1. LaKTe<sub>2</sub> (space group R-3m, rhombohedral), evaluated at temperature T = 300 K: r²SCAN+rVV10 50% quantile of the κ<sub>L</sub>-weighted phonon frequency distribution 49 cm⁻¹, 90% quantile of the κ<sub>L</sub>-weighted phonon frequency distribution 98 cm⁻¹
2. RbWO<sub>8</sub>P<sub>2</sub> (space group P2<sub>1</sub>/c, monoclinic), evaluated at temperature T = 300 K: r²SCAN+U 50% quantile of the κ<sub>L</sub>-weighted phonon frequency distribution 49 cm⁻¹, 90% quantile of the κ<sub>L</sub>-weighted phonon frequency distribution 356 cm⁻¹
3. GaGeAsS (space group P3m1), at 600 K: r²SCAN+rVV10 50% quantile of the κ<sub>L</sub>-weighted phonon frequency distribution 64 cm⁻¹, 90% quantile of the κ<sub>L</sub>-weighted phonon frequency distribution 122 cm⁻¹
4. HfInSbO<sub>6</sub> (space group P-31c, trigonal), evaluated at temperature T = 300 K: r²SCAN 50% quantile of the κ<sub>L</sub>-weighted phonon frequency distribution 56 cm⁻¹, 90% quantile of the κ<sub>L</sub>-weighted phonon frequency distribution 182 cm⁻¹
5. Mo<sub>2</sub>Te<sub>3</sub>Se (space group P-6m2, hexagonal), evaluated at temperature T = 300 K: r²SCAN+rVV10 50% quantile of the κ<sub>L</sub>-weighted phonon frequency distribution 55 cm⁻¹, 90% quantile of the κ<sub>L</sub>-weighted phonon frequency distribution 102 cm⁻¹
6. CsCrP2O7 (space group P21/c), at 300 K: r²SCAN+U 50% quantile of the κ<sub>L</sub>-weighted phonon frequency distribution 62 cm⁻¹, 90% quantile of the κ<sub>L</sub>-weighted phonon frequency distribution 325 cm⁻¹
7. Al2CO (space group I-42d), at 300 K: r²SCAN 50% quantile of the κ<sub>L</sub>-weighted phonon frequency distribution 168 cm⁻¹, 90% quantile of the κ<sub>L</sub>-weighted phonon frequency distribution 337 cm⁻¹
8. pyroxene CoCaGe<sub>2</sub>O<sub>6</sub>, evaluated at temperature T = 600 K: r²SCAN+U 50% quantile of the κ<sub>L</sub>-weighted phonon frequency distribution 69 cm⁻¹, 90% quantile of the κ<sub>L</sub>-weighted phonon frequency distribution 220 cm⁻¹
9. LaCaPS (space group R3m, rhombohedral), evaluated at temperature T = 300 K: r²SCAN+rVV10 50% quantile of the κ<sub>L</sub>-weighted phonon frequency distribution 69 cm⁻¹, 90% quantile of the κ<sub>L</sub>-weighted phonon frequency distribution 159 cm⁻¹
10. Zr3NiO (space group Cmcm), at 300 K: r²SCAN 50% quantile of the κ<sub>L</sub>-weighted phonon frequency distribution 67 cm⁻¹, 90% quantile of the κ<sub>L</sub>-weighted phonon frequency distribution 146 cm⁻¹
11. MgCa<sub>2</sub>AsP (space group Cmc2<sub>1</sub>, orthorhombic), evaluated at temperature T = 600 K: r²SCAN 50% quantile of the κ<sub>L</sub>-weighted phonon frequency distribution 58 cm⁻¹, 90% quantile of the κ<sub>L</sub>-weighted phonon frequency distribution 153 cm⁻¹
12. potassium nickel(IV) periodate (KNiIO<sub>6</sub>) (space group P312, trigonal), evaluated at temperature T = 600 K: r²SCAN 50% quantile of the κ<sub>L</sub>-weighted phonon frequency distribution 86 cm⁻¹, 90% quantile of the κ<sub>L</sub>-weighted phonon frequency distribution 318 cm⁻¹